Task: estimate the HSE06 result for the O-Be pair (O_P–Be_In) in indium phosphide (InP).
Answer: pairing energy (positive means attraction) for Be_In′ + O_P• + 2 h⁺ ⇌ (Be_In–O_P)•• 1.36 eV and pairing energy (positive means attraction) for Be_In′ + O_P• ⇌ (Be_In–O_P)× 0.75 eV

Q: What does PBE0 give for the Y-Mg pair (Y_Zr–Mg_Hf) in ordered Hf₀.₅Zr₀.₅O₂ (Pc, No. 7) (alloy in an ordered configuration)?
A: The pairing energy (positive means attraction) for Mg_Hf′′ + Y_Zr′ ⇌ (Mg_Hf–Y_Zr)′′′ is -0.24 eV.

Q: What does PBE0 give for Al on Ga's site next to interstitial F in InGaZnO4 (P2/m) (an ordered alloy) (remark: Al_Ga–F_i(+1) can rearrange into a lower defect; Al_Ga–F_i can rearrange into a lower defect; F_i(+1) can rearrange into a lower defect; F_i can rearrange into a lower defect)?
A: The pairing energy (positive means attraction) for Al_Ga× + Fᵢ• ⇌ (Al_Ga–Fᵢ)• is 0.21 eV.

Q: What does PBE0 give for the N-La pair (N_O–La_Zr) in baddeleyite (zirconia) (remark: the host may rearrange around La_Zr–N_O(+6); La_Zr–N_O(+6) may not be converged; the host may rearrange around La_Zr(+1))?
A: The pairing energy (positive means attraction) for La_Zr• + N_O••••• ⇌ (La_Zr–N_O)•••••• is 1.31 eV.

Task: estimate the PBE0 result for the vacancy-vacancy pair (v_O–v_Al) in theta-alumina (remark: v_Al(-3) may not be converged).
Answer: pairing energy (positive means attraction) for v_Al′′′ + v_O•• ⇌ (v_Al–v_O)′ 4.58 eV, pairing energy (positive means attraction) for v_Al′′′ + v_O• ⇌ (v_Al–v_O)′′ 2.89 eV and pairing energy (positive means attraction) for v_Al′′′ + v_O× ⇌ (v_Al–v_O)′′′ 0.27 eV

Q: What does HSE06 give for the C-B pair (C_N–B_Al) in aluminum nitride (AlN)?
A: The pairing energy (positive means attraction) for B_Al• + C_N• ⇌ (B_Al–C_N)•• is 1.79 eV, the pairing energy (positive means attraction) for B_Al× + C_N× ⇌ (B_Al–C_N)× is 0.78 eV and the pairing energy (positive means attraction) for B_Al× + C_N′ ⇌ (B_Al–C_N)′ is 0.47 eV.

Q: What does r²SCAN give for the N-Hf pair (N_O–Hf_La) in hexagonal lanthanum oxide (P3̄m1, No. 164)?
A: The pairing energy (positive means attraction) for Hf_La• + N_O′ ⇌ (Hf_La–N_O)× is 0.50 eV.

Q: What does HSE06 give for S on O's site next to a vacancy of O in α-quartz SiO2 (P3221)?
A: The pairing energy (positive means attraction) for E_F = E_v + E_g/2 is 0.43 eV and the pairing energy (positive means attraction) for neutral pair from neutral constituents is 0.43 eV.

Q: What does r²SCAN give for the S-Bi pair (S_Si–Bi_Si) in silicon (Si)?
A: The pairing energy (positive means attraction) for Bi_Si• + S_Si× ⇌ (Bi_Si–S_Si)• is 1.18 eV.

Q: What does HSE06 give for the vacancy-vacancy pair (v_Si–v_Si) in 4H-silicon carbide (remark: v_Si–v_Si(-4) can rearrange into a lower defect; v_Si–v_Si(-4) may not be converged; v_Si(-4) may not be converged; v_Si can rearrange into a lower defect)?
A: The pairing energy (positive means attraction) for n-type limit, E_F = E_c is -2.31 eV.

Task: estimate the HSE06 result for the Zn-Mg pair (Zn_In–Mg_In) in bixbyite indium oxide.
Answer: pairing energy (positive means attraction) for E_F = E_v + E_g/2 0.48 eV, pairing energy (positive means attraction) for n-type limit, E_F = E_c -0.37 eV and pairing energy (positive means attraction) for neutral pair from neutral constituents 1.51 eV

Q: What does r²SCAN give for Cl on S's site next to a vacancy of S in zinc-blende ZnS (F-43m) (remark: the host may rearrange around Cl_S–v_S(-1))?
A: The pairing energy (positive means attraction) for Cl_S• + v_S′′ ⇌ (Cl_S–v_S)′ is 1.14 eV.

Task: estimate the PBE0 result for C on O's site next to Ca on Hf's site in monoclinic HfO2 (P21/c) (remark: the host may rearrange around C_O–Ca_Hf(+1)).
Answer: pairing energy (positive means attraction) for C_O••• + Ca_Hf′′ ⇌ (C_O–Ca_Hf)• 2.17 eV

Task: estimate the HSE06 result for the In-Bi pair (In_Ge–Bi_Ge) in germanium (Ge).
Answer: pairing energy (positive means attraction) for p-type limit, E_F = E_v 0.41 eV, pairing energy (positive means attraction) for E_F = E_v + E_g/2 0.41 eV, pairing energy (positive means attraction) for n-type limit, E_F = E_c 0.41 eV and pairing energy (positive means attraction) for neutral pair from neutral constituents 1.16 eV

Task: estimate the HSE06 result for the F-Be pair (F_N–Be_Ga) in gallium nitride (GaN).
Answer: pairing energy (positive means attraction) for p-type limit, E_F = E_v 1.39 eV, pairing energy (positive means attraction) for E_F = E_v + E_g/2 1.79 eV, pairing energy (positive means attraction) for n-type limit, E_F = E_c 1.01 eV and pairing energy (positive means attraction) for neutral pair from neutral constituents 3.55 eV

Q: What does r²SCAN give for the vacancy-Al pair (v_Zn–Al_Zn) in zinc telluride (ZnTe)?
A: The pairing energy (positive means attraction) for Al_Zn• + v_Zn′′ ⇌ (Al_Zn–v_Zn)′ is 0.68 eV.

Task: estimate the r²SCAN result for N on O's site next to a vacancy of Ga in beta-Ga2O3 (C2/m) (remark: N_O–v_Ga(-4) may not be converged; N_O–v_Ga can rearrange into a lower defect; v_Ga can rearrange into a lower defect).
Answer: pairing energy (positive means attraction) for N_O′ + v_Ga′′′ ⇌ (N_O–v_Ga)′′′′ -1.20 eV

Q: What does HSE06 give for the vacancy-Cd pair (v_Ga–Cd_Ga) in gallium phosphide (GaP) (remark: Cd_Ga–v_Ga can rearrange into a lower defect; v_Ga can rearrange into a lower defect)?
A: The pairing energy (positive means attraction) for E_F = E_v + E_g/2 is -0.10 eV and the pairing energy (positive means attraction) for n-type limit, E_F = E_c is -0.91 eV.

Q: What does HSE06 give for the O-Na pair (O_F–Na_Ca) in fluorite calcium fluoride (remark: the host may rearrange around O_F(+2))?
A: The pairing energy (positive means attraction) for Fermi level at the host's own trapped hole's level is 1.13 eV.

Q: What does HSE06 give for C on Si's site next to a vacancy of Si in β-Si3N4 (P63/m) (remark: some electrons of C_Si–v_Si(-6) may be the host's own; C_Si–v_Si(-6) may not be converged; C_Si–v_Si can rearrange into a lower defect; v_Si(-4) may not be converged; v_Si can rearrange into a lower defect)?
A: The pairing energy (positive means attraction) for C_Si′′ + v_Si′′′′ ⇌ (C_Si–v_Si)′′′′′′ is -1.19 eV.

Task: estimate the HSE06 result for the Al-Ag pair (Al_Zn–Ag_Zn) in zinc oxide (ZnO).
Answer: pairing energy (positive means attraction) for p-type limit, E_F = E_v -0.08 eV, pairing energy (positive means attraction) for E_F = E_v + E_g/2 0.61 eV, pairing energy (positive means attraction) for n-type limit, E_F = E_c 0.61 eV and pairing energy (positive means attraction) for neutral pair from neutral constituents 2.01 eV